{"compound": "AsCs2PSi", "space_group": "Ima2, #46", "method": "DFT-PBEsol", "conventional cell volume [Å³]": 667.8, "number of atoms in the cell": 20}